Simulation summary

Within DFT-r2SCAN, Ca2Ir2Pt in Immm is found to have an unscreened free-electron (Drude) plasma energy of 5.80 eV, a minimum principal-axis bare plasma energy ħω_p,min of 1.56 eV, a lowest plasmon excitation energy of 9.80 eV, a localized surface plasmon resonance quality factor −ε1/ε2 at 633 nm of 0.04, a solar absorptance of an opaque sample of 46 % and a visible light transmittance of a 10 nm film of 39 %.

a crystalline NbZrC2 electrode on amorphous HfO2, interfacial oxygen 4.5 nm⁻² was studied in r2SCAN with HSE06 band edges (remark: a learned potential made the glass; doubtful), where its p-SBH equals 4.282 eV.

the GaP0.8125As0.1875/AlP0.875As0.125 heterojunction on GaP(110) was studied in HSE06+SOC, where its conduction band discontinuity ΔEc (positive if higher in the second layer) equals -0.593 eV, its valence band discontinuity ΔEv (positive if higher in the first layer) equals 0.618 eV, its calculated bandgap of the first layer equals 2.025 eV and its calculated bandgap of the second layer equals 2.050 eV.

A neutral In-site vacancy in In4P6N12S in Cm (site 2a at 0 0 0, In-rich) was studied in DFT-r2SCAN, where its formation energy without structural relaxation equals -0.22 eV and its change in net magnetisation equals 1 μ_B.

SnHg2ZnTe4 in P3m1 was studied in DFT-r2SCAN, where its ΔEf equals -0.20 eV per atom.

LaIr2GeAs in P4/nmm was studied in DFT-r2SCAN, where its density of states at the Fermi energy equals 0.34 per eV per atom.

Within r2SCAN+rVV10, In4SnTe7 in Pmn2_1 is found to have a ΔEf of -0.36 eV per atom.

Within r2SCAN+U, Ca2MoO4 in Pbca is found to have an elastic modulus c44 of 65.7 GPa, an elastic modulus c55 of 63.4 GPa and an elastic modulus c66 of 82.0 GPa.

C14H8Mn2MoN12 in P-1 was studied in r2SCAN+rVV10, where its elastic modulus c45 equals 1.4 GPa, its elastic modulus c46 equals -1.6 GPa and its elastic modulus c56 equals -0.8 GPa.

MgZr2Rh in P4mm (+1.5% uniaxial strain along [110], other dimensions held) was studied in DFT-PBEsol, where its softest optical mode frequency at q = 0 (negative if unstable) equals 123.5 1/cm.

Ti6Al2Ge in P-62m was studied in DFT-r2SCAN, where its largest on-site spin moment (sphere-integrated) equals 0.69 μ_B.

Within r2SCAN+rVV10 with HSE06 band edges, a film of tetragonal Cu2S(102) on cubic Ge(111), coincidence cell 2 is found to have a valence band discontinuity ΔEv (positive if higher in the film) of -0.805 eV and a conduction band discontinuity ΔEc (positive if higher in the film) of -0.159 eV.

A neutral O-site vacancy in C14H20N2NaO2P in Cc (site 4a at 0.49 0.06 0.48, O-rich) was studied in r2SCAN+rVV10, where its formation energy without structural relaxation equals 5.15 eV and its change in net magnetisation equals 0.0 μ_B.

SnSi4C5 in R3m was studied in PET-OMat-S+D3(BJ) (machine-learned potential), where its softest optical mode frequency at q = 0 (negative if unstable) equals 105.7 1/cm, its average lattice thermal conductivity at 300 K equals 132.4 W/m-K, its basal-plane (⊥ c) lattice thermal conductivity at T = 300 K equals 173.8 W/m-K, its phonon thermal conductivity along the c-axis at 300 K equals 49.57 W/m-K and its lattice thermal conductivity (κxx + κyy + κzz)/3 at 300 K with one isotope per element equals 164.5 W/m-K.

Experimentally, SrF2 (Fm-3m) has a cohesive energy of 5.28 eV per atom (heats of formation) and a density of 4.24 g/cm³ (293 K). Within DFT-r2SCAN, Ni2In-type SrF2 is found to have an energy above hull (E_hull) of 139 meV per atom, a crystal binding energy relative to isolated atoms of 5.29 eV per atom and a mass per unit volume of 4.97 g/cm³.

Ba2CaReO6 in P-1 was studied in DFT-r2SCAN, where its size of the spin moment per rhenium atom with spin-orbit interaction included equals 0.35 μ_B.

Within r2SCAN+U, K2Pu3O6 in C2/m is found to have a ΔEf of -2.96 eV per atom.

Within DFT-r2SCAN, BaYCu10 in Pmmm is found to have an atomic volume of 15.6 Å3/atom.

Within DFT-r2SCAN, Ba2HfTaS6 in R-3m is found to have an EFG Vzz (Hf) of -13.0 ×10²¹ V/m², an asymmetry parameter of the electric field gradient at Hf of 0.00, a size of the Hf NMR quadrupolar coupling CQ of 1061 MHz and a highest ν_NQR(Hf) of 227 MHz.

Within DFT-HSE06, a substitutional Li impurity at the Zn site adjacent to a substitutional Al impurity at the Zn site in InGaZnO4 in P2/m (an ordered alloy) is found to have a (+/0) thermodynamic transition level above the valence band edge of 0.21 eV and a (+/0) thermodynamic transition level below the conduction band edge of 2.77 eV.

A substitutional Li impurity at the Sr site in Sr2DyNbO6 in P2_1/c was studied in r2SCAN with HSE06 band edges, where its zero-phonon line (ZPL) for electron capture at q = 0 equals 3.84 eV, its lattice relaxation energy for electron capture by the 0 charge state equals 1.35 eV, its avg. phonon energy (e⁻ capture at q = 0) equals 54 meV, its Huang–Rhys factor S (lower bound, electron capture, q = 0) equals 24.9, its classical energy barrier to non-radiative electron capture by the defect in charge state 0 equals 1.15 eV and its peak emission energy Eem for electron capture at charge 0 (if radiative) equals 2.49 eV.

Within DFT-r2SCAN, Zr4RhAg in P4/mmm is found to have a ρλ along the worst axis of 32.6 ×10⁻¹⁶ Ω m².

Within DFT-r2SCAN, HfFe4B in P6/mmm is found to have a density of states at the Fermi energy of 0.49 per eV per atom.

Y2Ir5InSi2 in P4/mbm was studied in DFT-r2SCAN, where its ΔEf equals -0.90 eV per atom.

Sc2Cu2Sn in Cmmm was studied in DFT-r2SCAN, where its mean Bader atomic volume of scandium equals 11.9 Å3, its mean Bader atomic volume of copper equals 18.2 Å3 and its mean Bader atomic volume of tin equals 30.7 Å3.

NiPd9Zn2 in P4/mmm was studied in DFT-r2SCAN, where its saturation magnetic polarisation Js equals 0.16 T.

Cs3AuGe4 in Pmmn was studied in r2SCAN+rVV10, where its shear modulus equals 10 GPa and its Young modulus equals 26 GPa.

CaLa3Rh2Si6 in P6/mmm was studied in DFT-r2SCAN, where its real part of the dielectric function at 633 nm equals 6.1 and its imaginary dielectric function ε2(633 nm) equals 14.

Sr6ZnGa2 in Immm was studied in DFT-r2SCAN, where its magnetization M equals 0.02 μB per atom.

Interstitial O next to interstitial O in cubic Y2O3 in Ia-3 was studied in DFT-HSE06, where its total spin moment for q = +2 equals 2 μ_B, its total spin moment for q = +1 equals 1 μ_B, its total spin moment for q = 0 equals 0 μ_B and its total spin moment for q = -2 equals 0 μ_B.

Within r2SCAN+rVV10, tetragonal Nb3B2(100) grown on orthorhombic YGe(010) is found to have a work per unit area to separate the interface into two free surfaces of 2.98 J m-2, a shortest distance across the interface of 2.16 Å and a Φ(film) − Φ(substrate) of -0.488 eV.

Within r2SCAN+U, AlWOF5 in I4/m is found to have a ΔEf of -3.11 eV per atom.